DFT results

- non-crystalline 84HfO2·16SrO: r²SCAN with HSE06's shift (remark: a learned potential made the glass) computed optical band gap Eg from the Tauc plot 5.457 eV, index of refraction (n) for 633 nm light 2.019
- non-crystalline 31.5Ta2O5·29.8Al2O3·38.7ZrO2: r²SCAN with HSE06's shift (remark: a learned potential made the glass) computed optical band gap Eg from the Tauc plot 4.874 eV, index of refraction (n) for 633 nm light 1.981
- non-crystalline Ge49Sb15S36: r²SCAN with HSE06's shift (remark: a learned potential made the glass; this method failed a lab check: Tauc gap, between like materials) computed optical band gap Eg from the Tauc plot 0.596 eV
- non-crystalline 65SiO2·18.7Al2O3·6.2B2O3·10BaO: r²SCAN with HSE06's shift (remark: a learned potential made the glass) computed optical band gap Eg from the Tauc plot 6.609 eV, index of refraction (n) for 633 nm light 1.545